Computed values

Ni(PF$_{6}$)$_{2}$ in P$\bar{1}$; r²SCAN+U+rVV10; electron mass within layers: 9.9 m_e; electron density of states mass: 13 m_e; effective density of conduction states at 300 K: 1.2e+21 per cm³; distance to the next conduction band of its spin: 0.03 eV; distance to the conduction bottom of the other spin: 2.11 eV; hole mass: 17 m_e
bixbyite Gd$_{2}$O$_{3}$(110)/cubic SiGe(110) interface; r²SCAN+rVV10; work of separation: 2.01 J/m²; shortest distance across: 1.70 Å; interface dipole: -3.27 eV
AlVO$_{4}$ (aluminum vanadate) in P$\bar{1}$; DFT (r2SCAN); r2SCAN gap without the coupling: 3.49 eV
CuMo$_{2}$SbO$_{8}$ in C2/c, electrons as charge carriers; HSE06 + spin-orbit coupling; Seebeck coefficient at 300 K (doping 1e+18 per cm³): -654 μV/K; Seebeck coefficient at 300 K (doping 1e+19 per cm³): -456 μV/K; Seebeck coefficient at 300 K (doping 1e+20 per cm³): -261 μV/K; Seebeck coefficient at 300 K (doping 1e+21 per cm³): -98 μV/K
TaNbPt4Al6 in I4/mmm; DFT (r2SCAN); lowest optical phonon at the zone centre (negative if imaginary): 55.83 cm⁻¹
Cs2KRh(CN)6 in P21/c, holes; r²SCAN + spin-orbit coupling (remark: The holes are so heavy that they may hop rather than move in bands, which the calculation assumes); Seebeck coefficient at 900 K (doping 1e+18 per cm³): 823 μV/K; Seebeck coefficient at 900 K (doping 1e+19 per cm³): 625 μV/K; Seebeck coefficient at 900 K (doping 1e+20 per cm³): 426 μV/K; Seebeck coefficient at 900 K (doping 1e+21 per cm³): 228 μV/K
potassium gold arsenide K$_{5}$AuAs$_{2}$ in R$\bar{3}$m; DFT-PBEsol; mean electron effective mass: 0.22 m_e
rubidium sodium titanium oxide RbNaTiO$_{3}$ in C2/c, 300 K; DFT (r2SCAN); lattice thermal conductivity: 4.4 W/(m K); isotopically pure lattice thermal conductivity: 4.4 W/(m K); lattice thermal conductivity in 100 nm grains: 3.7 W/(m K); lattice thermal diffusivity: 2.0 mm²/s; isochoric heat capacity: 2.24 MJ/(m³ K); heat capacity weighted anharmonic linewidth percent of frequency: 2.7